First-principles data

LiGeSbTe3 (P3m1)
functional: HSE06
average volume per atom: 27.8 A^3/atom